* W$_{2}$PtNi in Pmmm, No. 47: EAM (force field) cell volume 60.78 Å³, number of atoms in the cell 4, volume per atom 15.19 Å³
* Cr3C2 in Pnma: SCAN cell volume 176.6 Å³, number of atoms in the cell 20
* Ca$_{2}$Ti$_{3}$O$_{8}$ in C2/m, No. 12: r2SCAN cell volume 319.5 Å³, number of atoms in the cell 26
* MgPbGe$_{2}$N$_{4}$ in Cm, No. 8: MACE-MPA-0 (machine-learned potential) cell volume (Z = 2) 227.6 Å³, volume per atom 14.23 Å³
* Au2Sb in Fm-3m: r2SCAN cell volume (Z = 4) 276.6 Å³
* Co$_{3}$NiSiGe in Pm, No. 6: PBE cell volume (Z = 2) 134.7 Å³
* BaMnP2 in Amm2: r2SCAN cell volume 764.5 Å³, number of atoms in the cell 32, volume per atom 23.89 Å³
* CaIrSn$_{3}$ in I4mm, No. 107: PET-OMAD-S (machine-learned potential) cell volume 246.5 Å³, number of atoms in the cell 10
* K2Zn3Cd5P2As4 in Fmm2: SevenNet-0 (machine-learned potential) cell volume 1550 Å³, number of formula units Z 4, volume per atom 24.22 Å³
* PNO in Cc, No. 9: PET-OMAD-S (machine-learned potential) cell volume 153.4 Å³, number of atoms in the cell 12
* BeZnSi$_{2}$Sb$_{4}$ in I-4, No. 82: HSE06 cell volume 414.8 Å³, number of formula units Z 2
* ScBi$_{5}$Ga$_{2}$O$_{2}$ in I4/mmm, No. 139: PBEsol cell volume (Z = 2) 468.0 Å³, volume per atom 23.40 Å³
* tellurium tetrafluoride in P2$_{1}$2$_{1}$2$_{1}$, No. 19: r²SCAN+rVV10 cell volume 283.0 Å³, number of formula units Z 4, volume per atom 14.15 Å³
* Cd$_{2}$Ge$_{2}$PBi$_{2}$As in P1, No. 1: r2SCAN cell volume 230.3 Å³, number of atoms in the cell 8, volume per atom 28.79 Å³
* Sc5IrCu4 in P4/mmm: r2SCAN cell volume (10 atoms) 168.7 Å³, volume per atom 16.87 Å³
* Co$_{2}$Cu in P-3m1, No. 164: PBEsol cell volume 32.13 Å³, number of formula units Z 1
* InGaTe$_{3}$ in P6$_{3}$/mmc, No. 194: PBEsol cell volume 314.4 Å³, number of atoms in the cell 10, volume per atom 31.44 Å³
* La$_{2}$CoAg in P2$_{1}$/m, No. 11: r2SCAN cell volume (Z = 2) 203.4 Å³, volume per atom 25.43 Å³
* Ni$_{3}$ZnO$_{4}$ in Pm-3n, No. 223: PET-OMat-S (machine-learned potential) cell volume (16 atoms) 158.4 Å³
* Ti$_{4}$CuSi$_{4}$ in C2/m, No. 12: r2SCAN cell volume (Z = 2) 260.5 Å³
* magnesium silicon nitride in Cm, No. 8: HSE06 cell volume 169.1 Å³, number of formula units Z 4
* copper indium diselenide in R3m, No. 160: PBEsol cell volume (hexagonal axes, Z = 3) 288.3 Å³
* ScInAl2N4 in C2/m: PET-OMat-S+D3(BJ) (machine-learned potential) cell volume 160.7 Å³, number of formula units Z 2
* bismuth selenoiodide in Pnma, No. 62: B3LYP (remark: it relaxed far from the starting structure) cell volume 558.1 Å³, number of atoms in the cell 12